Computed values

With r2SCAN, we obtain for In4AsP3 (P-43m) an Eg at 300 K (r2SCAN+rVV10) of 0.69 eV.